Simulation summary

formula; space group; case; method; remark; result; expt.
RbO2H2F; P-421m; -; DFT-r2SCAN; -; B0 24 GPa; -
SrIr4SnP2; P4/mmm; -; DFT-r2SCAN; -; "average Bader volume of Sr 17.7 Å³; average Bader volume of Ir 20.3 Å³; average Bader volume of Sn 15.4 Å³; average Bader volume of P 16.8 Å³"; -
Ag4CdSi2S7; Cc; Sm on Cd's site; DFT-HSE06; 4f levels left out; "(+/-) CTL above the VBM 2.18 eV; (+/-) CTL below the CBM 0.20 eV"; -
YVO4; I41/amd; V vacancy; r2SCAN with HSE06 band edges; further charges may be stable; "zero-phonon line for electron capture in charge state +2 2.73 eV; relaxation energy for electron capture in charge state +2 1.39 eV; emission peak energy for radiative electron capture in charge state +2 1.35 eV; PL band width W(300 K) for electron capture by the +2 state 0.78 eV"; -
AlRu3Fe2; Cmmm; -; DFT-r2SCAN; -; "ρ_calc 9.36 g/cm³; E_compound − E_competing phases 20 meV/atom; cohesive energy 5.54 eV atom⁻¹; electronic density of states at the Fermi level N(EF) 0.62 per eV per atom"; -
Ti3Co5B2; P4/mbm; neutral Co-on-B antisite, 40-atom cell; HISS; -; DOS near EF (about ±0.4 eV) 0.234 states/eV per atom; -
ordered Mg0.25Zn0.75S0.5Se0.5; Cmm2; -; DFT-PBEsol; -; average electron effective mass 0.15 m_e; -
GaTi5Sb2; I4/mcm; (100) facet, top layer Ti, then Sb; DFT-r2SCAN; -; γ_surf 1.57 J/m^2; -
Y5GeP4; I4/m; -; DFT-r2SCAN; -; "ε2^inter(3 eV) 7.6; ε2^inter(5 eV) 8.6"; -
1L-SnS/RuAl(110) interface; -; -; r2SCAN+rVV10; -; "unrelaxed work of separation W_sep 1.585 J/m^2; out-of-plane spacing between the 2D layer and the electrode 2.464 Å; WF of the contact 4.804 eV; vacuum-level shift ΔE_vac upon sheet adsorption -0.694 eV"; -
o'-P2O5; Pnma; -; r2SCAN+rVV10; -; B0 49 GPa; P2O5 (amorphous): bulk modulus = 24.8 GPa (293 K)
In3Te2Se2; C2/m; -; r2SCAN+rVV10; -; "elastic stiffness C44 19.8 GPa; elastic stiffness C55 29.7 GPa; elastic stiffness C66 20.7 GPa; elastic stiffness C15 -3.2 GPa; elastic stiffness C25 -2.6 GPa; elastic stiffness C35 8.0 GPa"; -
La3Ca2Sb3O14; R-3m; -; DFT-r2SCAN; -; "high-frequency edge of the phonon DOS 754 cm^-1; mean vibrational frequency 338 cm^-1; equivalent Debye temperature for the first phonon frequency moment 649 K; largest phonon band gap 27 cm^-1; phonon zero-point energy EZP 62.9 meV/atom; specific heat at constant volume at 298 K 0.396 J g⁻¹ K⁻¹"; -
C4H5AgN4S2; P-1; -; r2SCAN+rVV10; -; "elastic stiffness C44 3.4 GPa; elastic stiffness C55 14.7 GPa; elastic stiffness C66 4.6 GPa; elastic stiffness C14 -0.7 GPa; elastic stiffness C15 -0.5 GPa; elastic stiffness C16 2.3 GPa"; -
AlTbTeO6; P312; -; DFT-r2SCAN; 4f levels left out; "E above hull 0.0 meV/atom; ρ_calc 6.32 g/cm³; formation energy E_f calculated with spin–orbit coupling (SOC) -2.588 eV atom⁻¹"; -
Sn3TeSe8; R-3m; calculated at 300 K; r2SCAN+rVV10; -; "cubic anharmonic force as a percentage of the harmonic force at classical thermal displacements 18; four-phonon percentage of the total scattering rate of heat-carrying phonons 5; coherence contribution to lattice thermal conductivity in percent 6"; -
CoCuTeO6; Pc; -; r2SCAN+U; -; "E above hull 52 meV/atom; ρ_calc 6.39 g/cm³; formation energy E_f calculated with spin–orbit coupling (SOC) -0.973 eV atom⁻¹"; -
InMg2N; P-3m1; -; DFT-PBEsol; -; "G 23 GPa; elastic modulus (E) 62 GPa"; -
TiAl4O8; C2/m; Ti(Al) center, Wyckoff site 4i, x = 0.24, y = 0, z = 0.63; r2SCAN with HSE06 band edges; "further charges may be stable; Its formation energy is below zero at every Fermi level, so either the crystal takes up this defect in bulk, or a competing phase that would limit it isn't listed"; "(+/0) CTL above the VBM 3.25 eV; (+/0) CTL below the CBM 0.92 eV"; -
amorphous Al2O3; -; interstitial Fe; DFT-HSE06; "this method failed its lab check; a learned potential made the glass"; "standard deviation of the thermodynamic transition level ε(+3/+2) with respect to the VBM, over sites 0.36 eV; standard deviation of the thermodynamic transition level ε(+2/+1) with respect to the VBM, over sites 0.52 eV; standard deviation of the thermodynamic transition level ε(+1/0) with respect to the VBM, over sites 0.37 eV"; -
AmFrTe2; R-3m; -; r2SCAN+rVV10; -; "absorption cross section per particle volume (C_abs/V) for a small sphere immersed in water, 400 to 700 nm 7.2 μm²/μm³; absorption cross section per particle volume (C_abs/V) for a small sphere immersed in water, 700 to 1350 nm 3.5 μm²/μm³"; -
BaSb2Al2O7; R32; Ga(Al) center, 1/8 substitution; PET-OMat-S+D3(BJ) (machine-learned potential); -; substitution energy 3.01 eV; -
MgPtZn; Amm2; -; DFT-r2SCAN; -; "reflectivity (450 nm) 55 %; reflectivity (550 nm) 61 %; reflectivity (633 nm) 67 %; reflectivity (650 nm) 68 %"; -
L12 AgPd3; -; biaxially strained by -2.25% in the (001) plane; EAM (force field); without LO-TO splitting; highest phonon wavenumber at q = 0 (without LO–TO splitting) 214 cm^-1; -
AlGa2Te3; C2/m; -; HSE06 with spin-orbit coupling where it matters, averaged at 300 K, over all directions; -; average hole effective mass (HSE06) 0.76 m_e; -
BeCr2B2; P4/mbm; -; DFT-r2SCAN; -; "Cr 3d PDOS at EF (states/eV/Cr atom) 0.69; B 2p PDOS at EF (states/eV/B atom) 0.041"; -
NpSrK2O4; P2/m; -; r2SCAN+U; -; "Np spin moment magnitude (with SOC) 2.45 μB; total spin moment M_spin with spin–orbit coupling (SOC) 2.87 μB per formula unit"; -
CaPtAs2O8; C2/m; +2% biaxial strain in the (001) plane; r2SCAN+SOC; -; V/N 13.3 Å^3/atom; -
BiSc(BO3)2; R-3; -; DFT-r2SCAN; -; "main component Vzz of the EFG tensor at Bi -8.17 ×10²¹ V/m²; asymmetry parameter η of the Bi EFG tensor 0.00; unsigned quadrupole coupling constant (QCC) of Bi 83.3 MHz; highest Bi NQR frequency 13.9 MHz; main component Vzz of the EFG tensor at Sc -1.39 ×10²¹ V/m²; asymmetry parameter η of the Sc EFG tensor 0.00"; -
Bi2Ge3Te6; R3m; holes; r2SCAN with spin–orbit coupling; The undoped crystal's own electrons and holes change the coefficient by 10 μV/K or more up to 10²⁰ per cm³ at 300 K, up to 10²⁰ at 600 K and up to 10²⁰ at 900 K, and the second set's often at heavier doping and lower temperature too. Those values, of which some even have their sign reversed, hang on the overlap, and on giving electrons and holes the same relaxation time. r2SCAN can close a real gap. HSE06 gives these bands no gap; Seebeck coefficient (1e+20 cm⁻³ doping, 300 K) 51 uV/K; -
Y4N3S; P63/mmc; -; DFT-r2SCAN; -; density of states at the Fermi energy 0.16 per eV per atom; -
Bi3GdO6; P-1; -; r2SCAN+rVV10; -; net spin moment 0.00 μ_B/atom; -